DFT results

We ran PET-OMat-S (machine-learned potential) on AgAl3Y4 (Pmm2) and found that its unit-cell volume (8 atoms) is 197.9 Å³. When CrMgO3 (Pm-3m) is calculated with GGA-PBEsol, the conventional cell volume (Z = 1) is 49.55 Å³.